Simulation summary

Within SCAN, trigonal CaZn₂P₂ (P3̄m1) is found to have a cell volume of 94.30 Å³, a number of atoms in the cell of 5 and a volume per atom of 18.86 Å³.
monoclinic CdZn₂S₃ (Cc) was studied in Stillinger-Weber (force field), where its unit cell volume (Z = 4) equals 512.7 Å³ and its volume per atom equals 21.36 Å³.
Within DFT (r2SCAN), Mg36MoIr17 (P4/mmm) is found to have a cell volume of 900.7 Å³, a number of formula units Z of 1 and a volume per atom of 16.68 Å³.
Within DFT (LDA), α-cristobalite GeO2 (P41212) is found to have a volume of the unit cell of 164.5 Å³ and a number of atoms in the cell of 12.
monoclinic CaBeSiO₄ (Cc) was studied in DFT (r2SCAN), where its conventional cell volume equals 307.4 Å³ and its number of atoms in the cell equals 28.
Within DFT (r2SCAN), monoclinic Mg₂Cd₂HgSSe₄ (Pm) is found to have a cell volume of 543.9 Å³ and a number of atoms in the cell of 20.
Within r2SCAN+rVV10, rhombohedral Na₂Ba₂HgPo₂Te (R3̄m) is found to have a cell volume V (hexagonal axes) of 866.6 Å³ and a number of atoms in the cell of 24.
orthorhombic aluminum niobate (AlNbO₄) (Pbcn) was studied in SevenNet-0 (machine-learned potential), where its unit cell volume (Z = 4) equals 249.3 Å³.
Within r2SCAN+rVV10, Lu2MgSe4 (C2/m) is found to have a conventional cell volume of 1042 Å³ and a number of atoms in the cell of 42.
Within r2SCAN+rVV10, monoclinic Cs₃LaDy₂Se₆ (C2/m) is found to have a unit cell volume (24 atoms) of 794.2 Å³.
Within DFT (r2SCAN), monoclinic Mg₂Cd₃S₅ (Cm) is found to have a volume of the unit cell of 485.0 Å³ and a number of atoms in the cell of 20.
LaScO (P4/nmm) was studied in TM, where its unit cell volume (Z = 2) equals 149.9 Å³.
Within PET-OMat-S (machine-learned potential), trigonal Ba₃SrIr₂O₉ (P3̄m1) is found to have a unit cell volume (Z = 1) of 244.1 Å³ and a volume per atom of 16.27 Å³.
Within PET-MAD-S 1.6+D3(BJ) (machine-learned potential), orthorhombic TiF₂Br₂ (Cmmm) is found to have a cell volume (10 atoms) of 243.4 Å³.
orthorhombic K₂PdH₃Cl (Amm2) was studied in DFT (LDA), where its cell volume (14 atoms) equals 235.4 Å³.
Within DFT (r2SCAN), NaSr3SiS3 (I-43m) is found to have a cell volume V of 1724 Å³ and a number of formula units Z of 8.
PtBr2F2 (Cmmm) was studied in r2SCAN+rVV10, where its unit cell volume (10 atoms) equals 187.5 Å³.
Within DFT (r2SCAN), tetragonal Ti₂Ge (I4/mmm) is found to have a volume of the conventional unit cell of 195.4 Å³ and a number of atoms in the cell of 12.
Within DFT-PBEsol, orthorhombic MnFe₂ (Cmcm) is found to have a unit cell volume (12 atoms) of 119.5 Å³ and a volume per atom of 9.959 Å³.
Within DFT-PBEsol, Ge6Si5C (Cm) is found to have a unit cell volume (24 atoms) of 468.9 Å³.
Within HISS, monoclinic ZrTi₃Co₂Ni₂Ge₄ (Pm) is found to have a unit-cell volume of 165.5 Å³, a number of formula units Z of 1 and a volume per atom of 13.79 Å³.
orthorhombic LiFe₂O₂(BO₃) (Pbam) was studied in r2SCAN+U, where its unit-cell volume (36 atoms) equals 337.7 Å³.
orthorhombic NH₄Be(NH₃)F₃·NH₃ (P2₁2₁2₁) was studied in r2SCAN+rVV10, where its volume of the conventional unit cell (Z = 4) equals 542.0 Å³ and its volume per atom equals 7.970 Å³.
Within DFT (r2SCAN), orthorhombic Ti₃O₃N₂ (Cmcm) is found to have a unit cell volume (32 atoms) of 365.4 Å³ and a volume per atom of 11.42 Å³.